[r2SCAN meta-GGA] FeSc6 (Pnma): energy above hull = 106 meV/atom, cohesive energy = 4.05 eV/atom, states at Fermi level = 0.77 per eV per atom, unenhanced Sommerfeld coefficient = 12.67 mJ/(mol K²), density = 3.39 g/cm³
[r2SCAN meta-GGA] Ni6Mg2N (Fm-3m): energy above hull = 113 meV/atom, cohesive energy = 4.18 eV/atom, states at Fermi level = 0.55 per eV per atom, unenhanced Sommerfeld coefficient = 11.79 mJ/(mol K²), density = 6.94 g/cm³
[r2SCAN meta-GGA] Ca2RhIrO6 (C2/m): energy above hull = 5 meV/atom, cohesive energy = 5.30 eV/atom, states at Fermi level = 0.23 per eV per atom, unenhanced Sommerfeld coefficient = 5.5 mJ/(mol K²), density = 6.98 g/cm³, formation energy with spin-orbit coupling = -1.929 eV/atom
[r²SCAN, quasi-harmonic to first order, at constant pressure, with the electrons' part, if any] antifluorite Mg2Si: heat capacity at constant pressure at 300 K by r2SCAN = 68.4 J/(mol K); vs measured: heat capacity = 67.9 J/(mol K) (298 K)
[PBEsol+DMFT at 600 K with a fixed double counting] ScTaC2 (R-3m): magnetic ions' share of the states at the poorer edge of the gap by DMFT, taken as 0 if there is no gap or a wide band sets it = 0.00 %, electronic heat capacity coefficient by DMFT = 1.316 mJ/(mol K²)
[r2SCAN meta-GGA] ZnNi6P (R-3m): energy above hull = 95 meV/atom, cohesive energy = 4.29 eV/atom, states at Fermi level = 0.73 per eV per atom, unenhanced Sommerfeld coefficient = 13.76 mJ/(mol K²), density = 8.64 g/cm³
[r2SCAN meta-GGA] Ca2GeN2 (Cmce): energy above hull = 6 meV/atom, cohesive energy = 4.49 eV/atom, states at Fermi level = 0.04 per eV per atom, unenhanced Sommerfeld coefficient = 0.45 mJ/(mol K²), density = 3.83 g/cm³
[PBEsol+DMFT] NiPtFe4 (Cmmm), +0.8% equibiaxial strain in (001): electronic heat capacity coefficient γ = 104.46 mJ/(mol K²)
[r2SCAN meta-GGA] Ga2PdMg8 (C2/m): energy above hull = 23 meV/atom, cohesive energy = 2.36 eV/atom, states at Fermi level = 0.29 per eV per atom, unenhanced Sommerfeld coefficient = 7.6 mJ/(mol K²), density = 3.37 g/cm³
[r2SCAN meta-GGA] AgY3 (P4/mmm): energy above hull = 49 meV/atom, cohesive energy = 3.92 eV/atom, states at Fermi level = 0.88 per eV per atom, unenhanced Sommerfeld coefficient = 8.24 mJ/(mol K²), density = 5.36 g/cm³
[r2SCAN meta-GGA] V2CuO6 (C2/c): vibrational entropy (50 K) = 16.2 J/(mol K), vibrational entropy (100 K) = 51.3 J/(mol K), vibrational entropy (200 K) = 123.3 J/(mol K), vibrational entropy (298 K) = 182.7 J/(mol K), vibrational entropy (600 K) = 312.3 J/(mol K), vibrational entropy (1000 K) = 419.4 J/(mol K)
[PBEsol+DMFT] CoNiW2P4 (P-3m1): electronic heat capacity coefficient γ = 7.488 mJ/(mol K²)
[DFT (PBEsol)] Al2La6NO (Fm-3m): lowest optical phonon at the zone centre (negative if imaginary) = 41.34 cm⁻¹, mean linear thermal expansion coefficient at 300 K = 8.367 10⁻⁶/K, mean Grüneisen parameter at 300 K = 1.151, heat capacity at constant pressure at 300 K = 239.5 J/(mol K), entropy at 298.15 K = 373.9 J/(mol K)
[PET-OMAD-S (machine-learned potential)] Ga2AlPAs2 (Imm2): lowest optical phonon at the zone centre (negative if imaginary) = 67.59 cm⁻¹, mean linear thermal expansion coefficient at 300 K = 4.420 10⁻⁶/K, mean Grüneisen parameter at 300 K = 0.544, heat capacity at constant pressure at 300 K = 135.30 J/(mol K), entropy at 298.15 K = 181.02 J/(mol K)
[r²SCAN+rVV10] C6H4Cl2N2NiO (P2/c): isochoric heat capacity (50 K) = 37 J/(mol K), isochoric heat capacity (100 K) = 88 J/(mol K), isochoric heat capacity (200 K) = 146 J/(mol K), isochoric heat capacity (298 K) = 189 J/(mol K), isochoric heat capacity (600 K) = 280 J/(mol K), isochoric heat capacity (1000 K) = 334 J/(mol K)
[r2SCAN meta-GGA] Hf2Zr2Ti3 (C2/m): energy above hull = 112 meV/atom, cohesive energy = 5.36 eV/atom, states at Fermi level = 1.10 per eV per atom, unenhanced Sommerfeld coefficient = 18.13 mJ/(mol K²), density = 7.95 g/cm³, formation energy with spin-orbit coupling = 0.088 eV/atom
[r2SCAN meta-GGA] Ga2AlN3 (Imm2): isochoric heat capacity (50 K) = 7.8 J/(mol K), isochoric heat capacity (100 K) = 31.2 J/(mol K), isochoric heat capacity (200 K) = 71.4 J/(mol K), isochoric heat capacity (298 K) = 99.6 J/(mol K), isochoric heat capacity (600 K) = 133.2 J/(mol K), isochoric heat capacity (1000 K) = 143.4 J/(mol K)
[r2SCAN meta-GGA] cubic perovskite EuLiH3: energy above hull = 0.0 meV/atom, cohesive energy = 2.76 eV/atom, states at Fermi level = 0.04 per eV per atom, unenhanced Sommerfeld coefficient = 0.50 mJ/(mol K²), density = 5.22 g/cm³
[r2SCAN meta-GGA] Ni3Sb2S2 (I213): energy above hull = 35 meV/atom, cohesive energy = 3.89 eV/atom, states at Fermi level = 0.27 per eV per atom, unenhanced Sommerfeld coefficient = 4.41 mJ/(mol K²), density = 6.69 g/cm³, formation energy with spin-orbit coupling = -0.324 eV/atom
[r²SCAN, harmonic, at constant volume] Os5Ir2B7 (P-6m2): harmonic heat capacity at 298 K by r2SCAN = 259 J/(mol K)
[r2SCAN meta-GGA] NbCsF6 (R-3): isochoric heat capacity (50 K) = 69.6 J/(mol K), isochoric heat capacity (100 K) = 108.8 J/(mol K), isochoric heat capacity (200 K) = 148.0 J/(mol K), isochoric heat capacity (298 K) = 168.0 J/(mol K), isochoric heat capacity (600 K) = 189.6 J/(mol K), isochoric heat capacity (1000 K) = 196.0 J/(mol K)
[PBEsol+DMFT] GaFe5V4 (110) surface (P4/mmm), 4.0 Å thick film: electronic heat capacity coefficient γ = 38.46 mJ/(mol K²)
[r²SCAN+U, quasi-harmonic to first order, at constant pressure, with the electrons' part, if any] MgGaTi(PO4)3 (R3c): heat capacity at constant pressure at 300 K by r2SCAN+U = 292 J/(mol K)
[r2SCAN meta-GGA] Am4YO9 (Imm2): energy above hull = 45 meV/atom, cohesive energy = 6.01 eV/atom, states at Fermi level = 0.58 per eV per atom, unenhanced Sommerfeld coefficient = 19.0 mJ/(mol K²), density = 10.15 g/cm³, formation energy with spin-orbit coupling = -3.324 eV/atom